compound  space group  theory  result
Pd6SnTe2  I4mm  DFT-r2SCAN  states at Fermi level with spin-orbit coupling 0.40 per eV per atom
AgAuY2  #123  DFT-r2SCAN  states at Fermi level with spin-orbit coupling 0.55 per eV per atom
InS8Ta4  #194  DFT-r2SCAN  states at Fermi level with spin-orbit coupling 0.39 per eV per atom
Mg3Pt3Zn2  Immm  DFT-r2SCAN  states at Fermi level with spin-orbit coupling 0.26 per eV per atom; cohesive energy with spin-orbit coupling 3.63 eV/atom
TaNb3N  P2/m  DFT-r2SCAN  states at Fermi level with spin-orbit coupling 0.51 per eV per atom; cohesive energy with spin-orbit coupling 6.87 eV/atom
Ru2MnSn  P4/mmm  DFT-r2SCAN  states at Fermi level with spin-orbit coupling 0.47 per eV per atom
MnNb2Te6  #12  r²SCAN+rVV10  states at Fermi level with spin-orbit coupling 0.41 per eV per atom
Ca2AgAuSb2  Pm  r²SCAN+rVV10  states at Fermi level with spin-orbit coupling 0.018 per eV per atom
BiRhSr3  #12  r²SCAN+rVV10  states at Fermi level with spin-orbit coupling 0.27 per eV per atom
Bi2La4N  #139  r²SCAN+rVV10  states at Fermi level with spin-orbit coupling 0.56 per eV per atom
Ge4InIrY4  #12  DFT-r2SCAN  states at Fermi level with spin-orbit coupling 0.27 per eV per atom
AuGa2Zn5  #8  DFT-r2SCAN  states at Fermi level with spin-orbit coupling 0.27 per eV per atom